Computed values

With HSE06 hybrid DFT, we obtain for ilmenite-type cadmium metagermanate a unit cell volume (hexagonal axes, Z = 6) of 339.3 Å³.
With AM05, we obtain for NaLi3HfS4 (space group P-43m) a cell volume of 221.4 Å³ and a number of formula units Z of 1.
With r2SCAN meta-GGA, we obtain for LaAuZnAs$_2$ (space group No. 156) a unit-cell volume (5 atoms) of 114.0 Å³.
Calculations on Zn$_5$S$_3$Se$_2$ (space group No. 160) with DFT (PBE) yield a volume of the conventional unit cell (hexagonal axes) of 646.5 Å³ and a number of formula units Z of 3.
Calculations on TiCoSn (space group No. 216) with PET-OMat (a learned potential that was trained on PBE), at its own relaxed structure and not DFT's yield a volume of the conventional unit cell (12 atoms) of 211.1 Å³.
Calculations on Sn$_2$GeTe$_3$ (space group No. 164) with DFT (PBEsol) yield a unit cell volume (Z = 1) of 175.8 Å³.
Calculations on B2 VRu with SevenNet-l3i5 (machine-learned potential) yield a unit cell volume of 27.40 Å³ and a number of formula units Z of 1.
Calculations on Hf$_3$Zr$_2$Si$_4$N (space group No. 160) with DFT (PBEsol) yield a unit cell volume (hexagonal axes) of 514.7 Å³ and a number of atoms in the cell of 30.
Calculations on RuPdTiSi$_6$ (space group No. 156) with RPBE yield a cell volume V of 145.5 Å³ and a number of formula units Z of 1.
With HSE06 hybrid DFT, we obtain for AgBi$_2$NbTe$_2$O$_{10}$ (space group No. 2) a unit cell volume (Z = 1) of 246.9 Å³.
With SevenNet-0 (machine-learned potential), we obtain for ZrTa$_7$Al$_4$C$_4$ (space group No. 8) a cell volume of 476.2 Å³, a number of atoms in the cell of 32 and a volume per atom of 14.88 Å³.
Calculations on NbNi$_6$Ge (space group No. 187) with SevenNet-l3i5 (machine-learned potential) yield a cell volume (8 atoms) of 95.54 Å³ and a volume per atom of 11.94 Å³.
With HSE06 hybrid DFT, we obtain for TaRu$_3$Si$_2$ (space group No. 123) a cell volume V (6 atoms) of 79.63 Å³.
Calculations on carborundum (space group No. 166) with DFT (PBE) yield a unit cell volume (hexagonal axes, Z = 6) of 133.8 Å³.
With r2SCAN+rVV10, we obtain for BaCaMgP$_2$ (space group No. 36) a volume of the unit cell of 524.0 Å³ and a number of atoms in the cell of 20.
With r2SCAN meta-GGA, we obtain for LaPd2Sb2 (space group P4/nmm) a cell volume (10 atoms) of 229.7 Å³.
With PW91, we obtain for Zn$_2$TeSe (space group No. 26) a unit-cell volume of 215.5 Å³ and a number of formula units Z of 2.
With r2SCAN meta-GGA, we obtain for CuZn$_3$ (space group No. 59) a conventional cell volume of 105.0 Å³ and a number of atoms in the cell of 8.
With r2SCAN+rVV10, we obtain for Rb$_2$AgBSe$_4$ (space group No. 2) a unit cell volume (Z = 2) of 477.8 Å³.
With PET-OMAD-S (machine-learned potential), we obtain for Cd$_5$Se$_3$Te$_2$ (space group No. 160) a unit cell volume (hexagonal axes) of 915.2 Å³, a number of formula units Z of 3 and a volume per atom of 30.51 Å³.
With r2SCAN meta-GGA, we obtain for ErPdZn (space group P-62m) a cell volume of 170.2 Å³ and a number of atoms in the cell of 9.
Calculations on PdGeO$_4$ (space group No. 10) with r2SCAN meta-GGA yield a unit cell volume (Z = 1) of 59.82 Å³ and a volume per atom of 9.970 Å³.
With r2SCAN+rVV10, we obtain for ZnInSbTe (space group No. 31) a volume of the conventional unit cell (8 atoms) of 251.0 Å³.
Calculations on LaCeO2 (space group C2/m) with r2SCAN meta-GGA yield a unit cell volume of 315.4 Å³ and a number of formula units Z of 4.
Calculations on copper(I) tetracyanoborate (space group No. 215) with HSE06 hybrid DFT yield a cell volume V (Z = 1) of 160.8 Å³.
With r2SCAN meta-GGA, we obtain for Fe$_3$Pd (space group No. 194) a cell volume of 104.9 Å³, a number of atoms in the cell of 8 and a volume per atom of 13.11 Å³.
Calculations on Ba3CaRu2O9 (space group P-3m1) with HSE06 hybrid DFT yield a unit cell volume (Z = 1) of 203.7 Å³.
Calculations on InAl$_2$B$_2$N$_5$ (space group No. 160) with DFT (PBEsol) yield a unit cell volume (hexagonal axes) of 285.4 Å³ and a number of atoms in the cell of 30.
With DFT (PBEsol), we obtain for YAl$_3$N$_4$ (space group No. 221) a cell volume V (Z = 1) of 82.39 Å³ and a volume per atom of 10.30 Å³.
Calculations on K2MgC2O6 (space group R-3m) with r2SCAN meta-GGA yield a unit cell volume (hexagonal axes) of 394.4 Å³ and a number of atoms in the cell of 33.
Calculations on Ca5Se4Te (space group I4/m) with PET-OMAD-S+D3(BJ) (machine-learned potential) yield a cell volume of 504.9 Å³ and a number of atoms in the cell of 20.
Calculations on Hg$_3$ZnS$_2$Te$_2$ (space group No. 156) with DFT-LDA yield a conventional cell volume of 217.2 Å³ and a number of formula units Z of 1.